Simulation summary

* VRu2Ir intermetallic (space group Imm2): r²SCAN unsigned on-site spin magnetic moment (V, w/ SOC) 0.26 μ_B, total spin magnetic moment with spin-orbit coupling 0.22 μB per formula unit
* copper titanium telluride (Cu2TiTe3) (space group C2/m), H interstitial, at the allowed chemical potentials that minimize its formation energy: r2SCAN with HSE06 band edges formation energy in the +1 charge state with the Fermi level at the valence band maximum 1.58 eV, formation energy in the -1 charge state with the Fermi level at the valence band maximum 1.83 eV
* Y4CN (space group Imma): r²SCAN cell volume per atom 22 Å³ per atom
* C18H17N3OS (space group P-1): r2SCAN+rVV10 electric field gradient Vzz at O -14.4 ×10²¹ V/m², O quadrupolar asymmetry parameter ηQ 0.15, absolute value of eQV_zz/h at the oxygen nucleus 8.89 MHz, highest O NQR frequency 2.66 MHz, electric field gradient Vzz at S 16.0 ×10²¹ V/m², S quadrupolar asymmetry parameter ηQ 0.61